Calculated properties

According to HISS, Hf2WPd [Cmmm, no. 65] has a volume of the unit cell (8 atoms) of 145.9 Å³ and a volume per atom of 18.23 Å³.
According to r2SCAN, La2NiSiS6 [P4/mmm, no. 123] has a volume of the unit cell (Z = 1) of 192.5 Å³ and a volume per atom of 19.25 Å³.
According to PET-MAD-S 1.6 (machine-learned potential), Li2HfO3 [C2/c, no. 15] has a volume of the unit cell (24 atoms) of 238.3 Å³ and a volume per atom of 9.931 Å³.
At the r2SCAN level, Ti5Nb3 [Pmm2, no. 25] shows a volume of the unit cell of 141.4 Å³ and a number of atoms in the cell of 8.
According to r²SCAN+U, Rb5Co2O7 [Fmm2, no. 42] has a volume of the unit cell (56 atoms) of 1233 Å³ and a volume per atom of 22.01 Å³.
According to LDA, Hf3ZnN [Pm-3m] has a volume of the unit cell of 79.85 Å³ and a number of atoms in the cell of 5.
According to PET-OMat-S (machine-learned potential), ilmenite-type SnMnO3 [R-3] has a volume of the unit cell (hexagonal axes, Z = 6) of 377.8 Å³ and a volume per atom of 12.59 Å³.
According to HSE06, LiCdBO3 [P-1, no. 2] has a volume of the unit cell of 133.0 Å³ and a number of atoms in the cell of 12.
At the r2SCAN level, TlInSe2 [R-3m, no. 166] shows a volume of the unit cell (hexagonal axes) of 327.1 Å³ and a number of formula units Z of 3.
According to vdW-DF3-opt2, InSeBr [P63mc] has a volume of the unit cell of 169.5 Å³ and a number of atoms in the cell of 6.
At the PBEsol level, Pb3CGe2 [P3m1, no. 156] shows a volume of the unit cell (Z = 1) of 163.2 Å³ and a volume per atom of 27.20 Å³.
According to r2SCAN, PbMnO3 [Pnnm, no. 58] has a volume of the unit cell of 270.8 Å³ and a number of atoms in the cell of 20.
At the r2SCAN level, CeRuRh2B [P4/mmm, no. 123] shows a volume of the unit cell of 73.95 Å³ and a number of formula units Z of 1.
According to PBEsol, Co3AgPt2Sb6 [R-3, no. 148] has a volume of the unit cell (hexagonal axes) of 666.3 Å³, a number of formula units Z of 3 and a volume per atom of 18.51 Å³.
At the r2SCAN level, SrPtSn2Si [I4mm, no. 107] shows a volume of the unit cell of 234.0 Å³ and a number of formula units Z of 2.
At the PBEsol level, Ag2InAsS4 [Ama2, no. 40] shows a volume of the unit cell of 752.5 Å³ and a number of atoms in the cell of 32.
At the MACE-MPA-0 (machine-learned potential) level, PtSeTe [P3m1, no. 156] (remark: doubtful: it relaxed to a cell whose proportions differ from the given one's by over 8%) shows a volume of the unit cell (Z = 1) of 71.67 Å³ and a volume per atom of 23.89 Å³.
According to PBEsol, Zr6AlSi [P-6m2, no. 187] has a volume of the unit cell (8 atoms) of 157.9 Å³ and a volume per atom of 19.74 Å³.
According to LDA, Na2CuAs [Cmcm, no. 63] has a volume of the unit cell of 310.0 Å³, a number of formula units Z of 4 and a volume per atom of 19.38 Å³.
At the vdW-DF2 level, antiperovskite Co4N shows a volume of the unit cell of 55.55 Å³ and a number of atoms in the cell of 5.
According to r2SCAN, CrMnIr6 [P4/mmm, no. 123] has a volume of the unit cell (Z = 1) of 110.6 Å³ and a volume per atom of 13.82 Å³.
According to PBEsol, Cd2ZnF6 [Immm, no. 71] has a volume of the unit cell (18 atoms) of 217.4 Å³.
According to r²SCAN-L, Mn2FeNi [Pmm2, no. 25] has a volume of the unit cell (Z = 1) of 41.59 Å³.
At the r2SCAN level, BaSrF2 [R-3m] shows a volume of the unit cell (hexagonal axes) of 340.1 Å³, a number of atoms in the cell of 12 and a volume per atom of 28.34 Å³.
According to PBEsol, CuIn2PS2 [I-4m2, no. 119] has a volume of the unit cell (Z = 2) of 267.4 Å³.
According to BLYP, NbP [P-6m2, no. 187] has a volume of the unit cell (Z = 1) of 33.78 Å³.
At the r2SCAN level, HfZrN2Se [C2/m, no. 12] shows a volume of the unit cell (Z = 4) of 303.2 Å³ and a volume per atom of 15.16 Å³.
According to PBEsol+U, TiSi2O6 [C2] has a volume of the unit cell (Z = 2) of 244.5 Å³ and a volume per atom of 13.58 Å³.
At the r2SCAN level, Ti2TaGe3 [P2/m, no. 10] shows a volume of the unit cell (Z = 1) of 95.72 Å³.
According to r²SCAN+D3(BJ), VAlO3 [P21/m] (remark: not the ground state) has a volume of the unit cell of 106.8 Å³ and a number of formula units Z of 2.
At the GFN1-xTB (tight binding) level, PbSi6C [P-42m, no. 111] shows a volume of the unit cell of 164.8 Å³, a number of formula units Z of 1 and a volume per atom of 20.61 Å³.
At the PBE level, Hf3Bi2S3 [P-62m, no. 189] shows a volume of the unit cell of 194.9 Å³ and a number of formula units Z of 1.